Compound, Space group, Theory, Result
CaZn5O6, C222, DFT-PBEsol, unit cell volume (Z = 2) 299.9 Å³; volume per atom 12.50 Å³
Ca2NbMoO6, P21/c, DFT-r2SCAN, cell volume 242.6 Å³; number of formula units Z 2; volume per atom 12.13 Å³
Mg2Si3, Pnnm, optB88-vdW, volume of the conventional unit cell (10 atoms) 195.5 Å³
CeCr4Al8, I4/mmm, DFT-r2SCAN, volume of the conventional unit cell (26 atoms) 431.1 Å³
Hf3MoN6, R3, DFT-r2SCAN, cell volume (hexagonal axes) 367.5 Å³; number of atoms in the cell 30
NaIn2, Imma, DFT-r2SCAN, unit cell volume 326.8 Å³; number of formula units Z 4
CuSe, Fm-3m, SevenNet-l3i5 (machine-learned potential), volume of the unit cell (Z = 4) 134.7 Å³
Zr4Al2CN, P-3m1, DFT-PBEsol, cell volume (8 atoms) 132.4 Å³